Simulation summary

vdW-DF3-opt2 gives Mg2Cu [Fddd] a volume of the conventional unit cell (Z = 16) of 856.3 Å³. vdW-DF-cx predicts that millerite (nickel(II) sulfide) [No. 160] has a volume of the conventional unit cell (hexagonal axes) of 240.8 Å³ and a number of formula units Z of 9. r²SCAN+rVV10 gives C₁₄H₁₇NO₂S₃ [No. 2] a volume of the conventional unit cell (Z = 2) of 714.8 Å³. PBE+D3(BJ) gives Hf₃Se₈Ti [No. 12] a volume of the conventional unit cell of 561.1 Å³ and a number of formula units Z of 2. r²SCAN+rVV10 gives As₂GeLa₄Se [No. 10] a volume of the conventional unit cell (8 atoms) of 235.5 Å³. SCAN gives Ge₃Zr₅ [No. 193] a volume of the conventional unit cell of 315.4 Å³ and a number of atoms in the cell of 16. optB88-vdW predicts that Fe₂La₂O₃S₂ [No. 139] has a volume of the conventional unit cell of 288.8 Å³, a number of atoms in the cell of 18 and a volume per atom of 16.04 Å³. r2SCAN meta-GGA gives CuNiPd₄Sn₂ [No. 47] a volume of the conventional unit cell (8 atoms) of 120.9 Å³. DFT (PBE) gives fcc cobalt (remark: doubtful) a volume of the conventional unit cell of 41.44 Å³ and a number of atoms in the cell of 4. r2SCAN meta-GGA predicts that MnS₄TiZn [No. 74] has a volume of the conventional unit cell (28 atoms) of 528.6 Å³. DFT (PBEsol) gives Au₂I₄KTl [No. 23] a volume of the conventional unit cell (16 atoms) of 584.6 Å³. DFT-LDA gives PtSe [No. 131] a volume of the conventional unit cell (4 atoms) of 83.07 Å³. LAK predicts that O₆Ru₂Sr [No. 162] has a volume of the conventional unit cell of 125.1 Å³ and a number of formula units Z of 1. r2SCAN meta-GGA gives C₆Pb₂ScZr₆ [No. 166] a volume of the conventional unit cell (hexagonal axes) of 704.7 Å³, a number of formula units Z of 3 and a volume per atom of 15.66 Å³. r2SCAN meta-GGA predicts that CuLaMnP₂ [No. 119] has a volume of the conventional unit cell of 179.5 Å³, a number of atoms in the cell of 10 and a volume per atom of 17.95 Å³. DFT (PBE) gives GeSiTi₂ [No. 12] a volume of the conventional unit cell of 123.7 Å³, a number of formula units Z of 2 and a volume per atom of 15.47 Å³. r²SCAN+D3(BJ)-ATM+SOC predicts that NbTi₃ [No. 63] has a volume of the conventional unit cell of 275.3 Å³ and a number of atoms in the cell of 16. DFT-LDA predicts that Co₂Ni₄PdPt [No. 47] has a volume of the conventional unit cell (Z = 1) of 90.18 Å³ and a volume per atom of 11.27 Å³. DFT (PBEsol) gives HfSr₂Te₄ [No. 55] a volume of the conventional unit cell (14 atoms) of 470.3 Å³ and a volume per atom of 33.60 Å³. r2SCAN meta-GGA gives CrIr₆Ta [No. 123] a volume of the conventional unit cell of 114.9 Å³ and a number of atoms in the cell of 8. r2SCAN meta-GGA predicts that AuGeP₂ [No. 122] has a volume of the conventional unit cell of 331.7 Å³ and a number of formula units Z of 4. r2SCAN meta-GGA predicts that Sc2N [R-3m] has a volume of the conventional unit cell (hexagonal axes) of 143.6 Å³ and a number of formula units Z of 3. r²SCAN+rVV10 gives BeSnF4 [P21/m] a volume of the conventional unit cell (Z = 2) of 166.1 Å³. DFT (PBEsol) gives AuCu₂InSn₈ [No. 139] a volume of the conventional unit cell (Z = 2) of 587.5 Å³ and a volume per atom of 24.48 Å³. vdW-DF2 gives 2H-zinc sulfide a volume of the conventional unit cell of 86.61 Å³ and a number of formula units Z of 2. r2SCAN meta-GGA gives Dy2SeS [R3m] a volume of the conventional unit cell (hexagonal axes, 12 atoms) of 268.9 Å³. SevenNet-l3i5 (machine-learned potential) gives AlInN₃Sc [No. 156] a volume of the conventional unit cell of 164.5 Å³ and a number of formula units Z of 2. r2SCAN meta-GGA predicts that Mg4Co4MnAl4Ge3O24 [R-3] has a volume of the conventional unit cell (hexagonal axes) of 2150 Å³ and a number of atoms in the cell of 240. DFT (PBEsol) predicts that ordered Ge₀.₇₅Si₀.₂₅O₂ [No. 65] has a volume of the conventional unit cell of 216.4 Å³ and a number of atoms in the cell of 24. r2SCAN meta-GGA gives CaF₆Mo [No. 225] a volume of the conventional unit cell (Z = 4) of 595.5 Å³ and a volume per atom of 18.61 Å³. PBEsol+U predicts that AsOsSe [No. 14] has a volume of the conventional unit cell of 211.4 Å³ and a number of formula units Z of 4. r²SCAN+rVV10 gives Ba₁₅O₄₈SrTi₁₆ [No. 160] a volume of the conventional unit cell (hexagonal axes) of 3158 Å³ and a number of formula units Z of 3.